[r2SCAN] SrRh₄Ga₃Ge₃ (P-6m2): total magnetic moment per atom = 0.00 μB per atom
[r2SCAN] NaOCN (R3m): frequency of the highest optical mode at q = 0 neglecting LO–TO splitting = 2270 cm⁻¹, phonon frequency ω of the strongest Raman-active mode with 120 < ω < 400 cm⁻¹ = 123 cm⁻¹, dS/dΩ of the strongest Raman line within 120–400 cm⁻¹ = 165.7 10⁻⁹ per cm and steradian, total Raman scattering efficiency in the 120–400 cm⁻¹ range (excluding LO modes) = 172.5 10⁻⁹ per cm and steradian, integrated intensity of the strongest Raman peak between 120 and 400 cm⁻¹ relative to the whole spectrum = 72 %
[r2SCAN] Na₃FeO₂ (Imm2): total magnetic moment per atom = 0.00 μB per atom
[r2SCAN] LiNiIn2 (Fm-3m): average volume per atom = 16.1 Å³ per atom